Computed values

crystal	symmetry	system	theory	result
TiU3Li4S8	R-3m	-	r2SCAN	μ0M 0.36 T; degree of spin polarisation at the Fermi energy 100 %
In6Rh4Y	I-42m	-	r2SCAN	bare intraband plasma frequency ħω_p 2.67 eV; lowest principal unscreened plasma frequency 2.23 eV; lowest plasmon frequency 11.54 eV; localized surface plasmon resonance quality factor −ε1/ε2 at 633 nm 0.28; fraction of incident sunlight absorbed by an opaque specimen 41 %; luminous transmittance of a 10 nm thick film 31 %
Ca2InN	Cmcm	(021) surface, ending in half a plane of Ca over N	r2SCAN	specific surface energy 0.79 J/m^2
Pd9Mg2Y	R-3m	-	r2SCAN	width of the energy range where the principal components of Re ε differ in sign 0.00 eV; average interband ε₂ between 800 and 2500 nm 53